Simulation summary

Pd₂BiLiO₄ (space group P4/nmm), conduction-band electrons by r²SCAN + spin-orbit coupling (remark: The undoped crystal's own electrons and holes change the coefficient by 10 μV/K or more up to 10¹⁸ per cm³ at 600 K and up to 10¹⁹ at 900 K, and the second set's often at heavier doping and lower temperature too. Those values hang on the gap, and on giving electrons and holes the same relaxation time. r2SCAN usually makes a gap too narrow. HSE06 gives these bands a gap of 1.66 eV) → Seebeck coefficient at 900 K and a carrier concentration of 1e+18 cm⁻³ -231 μV K⁻¹, Seebeck coefficient at 900 K and a carrier concentration of 1e+19 cm⁻³ -378 μV K⁻¹, Seebeck coefficient at 900 K and a carrier concentration of 1e+20 cm⁻³ -227 μV K⁻¹, Seebeck coefficient at 900 K and a carrier concentration of 1e+21 cm⁻³ -87 μV K⁻¹
clinopyroxene MgCaGe₂O₆, hole transport by r²SCAN + spin-orbit coupling → Seebeck coefficient at 900 K and a carrier concentration of 1e+18 cm⁻³ 778 μV K⁻¹, Seebeck coefficient at 900 K and a carrier concentration of 1e+19 cm⁻³ 580 μV K⁻¹, Seebeck coefficient at 900 K and a carrier concentration of 1e+20 cm⁻³ 381 μV K⁻¹, Seebeck coefficient at 900 K and a carrier concentration of 1e+21 cm⁻³ 182 μV K⁻¹
ordered RuSb₀.₅As₁.₅ (space group Pm), conduction-band electrons by r²SCAN + spin-orbit coupling (remark: The undoped crystal's own electrons and holes change the coefficient by 10 μV/K or more up to 10¹⁸ per cm³ at 300 K, up to 10¹⁹ at 600 K and up to 10²⁰ at 900 K, and the second set's often at heavier doping and lower temperature too. Those values, of which some even have their sign reversed, hang on the gap, and on giving electrons and holes the same relaxation time. r2SCAN usually makes a gap too narrow. HSE06 gives these bands a gap of 0.64 eV) → Seebeck coefficient at 900 K and a carrier concentration of 1e+18 cm⁻³ 27 μV K⁻¹, Seebeck coefficient at 900 K and a carrier concentration of 1e+19 cm⁻³ -13 μV K⁻¹, Seebeck coefficient at 900 K and a carrier concentration of 1e+20 cm⁻³ -222 μV K⁻¹, Seebeck coefficient at 900 K and a carrier concentration of 1e+21 cm⁻³ -145 μV K⁻¹
hafnium germanate (HfGeO₄) (space group I4₁/amd), conduction-band electrons by r²SCAN + spin-orbit coupling → Seebeck coefficient at 900 K and a carrier concentration of 1e+18 cm⁻³ -547 μV K⁻¹, Seebeck coefficient at 900 K and a carrier concentration of 1e+19 cm⁻³ -351 μV K⁻¹, Seebeck coefficient at 900 K and a carrier concentration of 1e+20 cm⁻³ -168 μV K⁻¹